compound & space group & functional & mean electronic permittivity \\
\hline
silicon monosulfide (SiS) & #36 & r2SCAN+rVV10 and r2SCAN & 7.10 \\
SnCdAg$_{2}$Se$_{2}$S$_{2}$ & #5 & r2SCAN+rVV10 and r2SCAN & 7.97 \\
ordered GeSe$_{0.75}$S$_{0.25}$ & #31 & DFT-r2SCAN & 20.98 \\
Ag$_{3}$PF$_{8}$ & #21 & r2SCAN+rVV10 and r2SCAN & 2.51 \\
Ag$_{2}$GeTe$_{2}$S & #36 & r2SCAN+rVV10 and r2SCAN & 11.96 \\